DFT results

At the r²SCAN level, the Oᵢ[0] defect in hexagonal AlC₂HfNb₂ [P6₃/mmc] (periodic cell with 48 atoms) shows a largest shift of a host atom of 0.113 Å.